First-principles data

According to DFT-HSE06, ZnSr<sub>2</sub>As<sub>2</sub> [Pmmn] has a calculated smallest direct band-gap energy E<sub>g</sub>,dir of 0.79 eV.